Simulation summary

| compound | symmetry | theory | result |
|---|---|---|---|
| PdIn$_{2}$ | I4/mcm | optB88-vdW | volume of the conventional unit cell 253.0 Å³; number of atoms in the cell 12 |
| Ta$_{3}$Mo | P2$_{1}$/m | r2SCAN meta-GGA | cell volume 138.8 Å³; number of formula units Z 2; volume per atom 17.35 Å³ |
| ordered PbS$_{0.5}$Se$_{0.5}$ | Pmm2 | PET-OMat-S (machine-learned potential) | volume of the unit cell 115.1 Å³; number of atoms in the cell 4 |
| In$_{3}$Ga$_{3}$Bi | R$\bar{3}$ | r2SCAN meta-GGA | cell volume V (hexagonal axes) 1018 Å³; number of formula units Z 6; volume per atom 24.25 Å³ |